Simulation summary

Crystal, Case, Theory, Remark, Result
Zr2Cu on InAlAs2(001), -, r2SCAN with HSE06 band edges, this method failed its lab check, φBn 0.42 eV; φBp 0.94 eV
"chromium aluminum carbide (0001) contact on silver indium oxide (11-20), fit 2", -, r2SCAN+rVV10 with HSE06 band edges, this method failed a lab check: a barrier's change between two metals on one substrate, φBn -0.114 eV; φBp 1.73 eV
titanium(0001)/tetragonal zirconia-structured zirconia(101) interface, -, r2SCAN+rVV10 with HSE06 band edges, -, φBn 1.26 eV
VAu2 contact to O-terminated diamond(111), -, r2SCAN with HSE06 band edges, this method failed its lab check, φBn 3.51 eV; φBp 1.78 eV
Mg3La contact to c-BN(110), -, r2SCAN with HSE06 band edges, this method failed its lab check, φBn 2.27 eV; φBp 3.51 eV
gadolinium contact to InAlAs2(001), -, r2SCAN with HSE06 band edges, this method failed a lab check: a barrier's change between two contacts on one III–V crystal; this method failed a lab check: a barrier's change between two nitrides or other such compounds on Si or Ge; 4f levels left out, φBn 0.46 eV; φBp 0.90 eV
ScZn on 6H-SiC(000-1), -, r2SCAN with HSE06 band edges, this method failed its lab check, φBn 0.78 eV; φBp 2.13 eV
ScB12 on 3C-SiC(110), -, r2SCAN with HSE06 band edges, this method failed its lab check, φBn 0.76 eV; φBp 1.46 eV
C substituting for Si at the Sc3Si5(11-20)/Si(001) interface, 1.12×10¹⁴ per cm², r2SCAN, another sort of site lies lower; an idealized interface; this method failed its lab check, "electron Schottky barrier height 0.13 eV; Schottky barrier height to p-type material, φBp 0.64 eV"
h-BN monolayer in contact with hafnium(0001), -, r2SCAN+rVV10 with HSE06 band edges, -, φBn 2.026 eV; φBp 3.594 eV
chromium(110)/lithium tantalate (10−10) interface, -, r2SCAN+rVV10 with HSE06 band edges, -, φBn 0.630 eV
HfRu(111) contact on BaAgP(0001), -, r2SCAN+rVV10 with HSE06 band edges, this method failed a lab check: a barrier's change between two metals on one substrate, φBn 0.53 eV; φBp 0.21 eV
MgAu on 4H-SiC(0001), -, r2SCAN with HSE06 band edges, this method failed its lab check, φBn 1.38 eV; φBp 1.75 eV
ZrVSi contact to 6H-SiC(000-1), -, r2SCAN with HSE06 band edges, this method failed its lab check, φBn 1.81 eV; φBp 1.10 eV
AuGa2 contact to cadmium selenide (0001), -, r2SCAN with HSE06 band edges, this method failed a lab check: a barrier's change between two contacts on one III–V crystal; this method failed a lab check: a barrier's change between two nitrides or other such compounds on Si or Ge, φBn -0.161 eV; φBp 1.58 eV
Ta2AlC(0001) contact on gallium antimonide (110), -, r2SCAN+rVV10 with HSE06 band edges, this method failed a lab check: a barrier's change between two metals on one substrate, φBn 0.201 eV; φBp 0.413 eV
"aluminum(110) contact on indium oxide (110), fit 2", -, r2SCAN+rVV10 with HSE06 band edges, this method failed a lab check: a barrier's change between two metals on one substrate, φBn -0.521 eV; φBp 3.12 eV
Sc3Si5 contact to 6H-SiC(0001), -, r2SCAN with HSE06 band edges, this method failed its lab check, φBn 0.97 eV; φBp 1.93 eV
PtSn(10-11) contact on titanium dioxide (100) [P42/mnm], -, r2SCAN+rVV10 with HSE06 band edges, this method failed a lab check: a barrier's change between two metals on one substrate, φBn 0.466 eV; φBp 2.91 eV
I4/mmm NbPd3(001) on I4/mmm SnF4(001), -, r2SCAN+rVV10 with HSE06 band edges, this method failed a lab check: a barrier's change between two metals on one substrate, φBn 0.00461 eV; φBp 5.54 eV
titanium disilicide contact to β-Ga2O3(100), -, r2SCAN with HSE06 band edges, this method failed its lab check, φBn 0.01 eV; φBp 4.18 eV
TiGa3(101) contact on silica(100) [P41212], -, r2SCAN+rVV10 with HSE06 band edges, this method failed a lab check: a barrier's change between two metals on one substrate, φBn 3.06 eV; φBp 4.49 eV
Ti2Cu3 contact to aluminum nitride (10-10), -, r2SCAN with HSE06 band edges, this method failed its lab check, φBn 1.97 eV; φBp 3.64 eV
LaCu2(10-10) contact on indium antimonide (110), -, r2SCAN+rVV10 with HSE06 band edges, this method failed a lab check: a barrier's change between two metals on one substrate, φBn -0.24 eV; φBp 0.33 eV